DFT results

crystal & space group & case & theory & remark & surface energy [J/m2] \\
\hline
tetragonal ordered Mg$_{0.8}$Zn$_{0.2}$S (310) surface & No. 87 & - & r²SCAN & - & 0.5 \\
Ca5ZnO6 & C2/m & (010) surface, 14.9 Å film & HSE & - & 1.5 \\
monoclinic Au1 Pd3 Zn1 (001) surface & No. 15 & film 9.0 angstroms in thickness & BLYP & doubtful: it includes the strain energy of another functional's geometry & 0.7 \\
orthorhombic Ca1 Cu1 Sn3 (110) surface & No. 65 & - & r²SCAN & - & 0.6 \\